Simulation summary

According to r²SCAN, SrPt$_{2}$Ge$_{2}$ (space group I4/mmm) has a mass density of 10.30 g/cm^3, a cohesive energy of 4.97 eV/atom and a Fermi-level density of states of 0.49 per eV per atom.
At the GGA-PBE level, Fe$_{4}$Pt$_{3}$Au (space group P4/mmm) shows a mass density of 14.63 g/cm^3, a formation energy ΔE$_{cp}$ relative to the most competing phases of 38 meV per atom, a cohesive energy of 5.05 eV/atom and a Fermi-level density of states of 0.57 per eV per atom.